First-principles data

According to rigid-ion Morse (force field), SrSc2O4 in Ama2 has a cell volume of 511.3 Å³ and a number of atoms in the cell of 28.

According to DFT-r2SCAN, Ga2Au2ZrLa in P-6m2, #187 has a volume of the conventional unit cell (Z = 1) of 126.5 Å³.

At the DFT-PBE level, Pt2La2Sr in P4/mbm, #127 shows a unit cell volume (Z = 2) of 280.0 Å³.

At the PET-OMat-S (machine-learned potential) level, Ni5Pd2Co in Cmmm, #65 shows a unit cell volume (Z = 2) of 192.0 Å³.